Simulation summary

YSc2Ir (Pnma) was studied in r²SCAN, where its magnetic ordering (Curie) temperature equals 8.9 K, its magnetic transition temperature (MFA) equals 10 K, its Curie–Weiss temperature equals 10 K and its energy width of the spin-wave spectrum equals 58 meV. ScNi4Ir (F-43m, cubic) was studied in r²SCAN, where its magnetic ordering (Curie) temperature equals 374 K, its magnetic transition temperature (MFA) equals 461 K, its Curie–Weiss temperature equals 460 K and its energy width of the spin-wave spectrum equals 678 meV. Ba2CaTaO6 (C2/m, monoclinic) was studied in r²SCAN, where its magnetic ordering (Curie) temperature equals 115 K, its magnetic transition temperature (MFA) equals 160 K, its Curie–Weiss temperature equals 160 K and its energy width of the spin-wave spectrum equals 752 meV.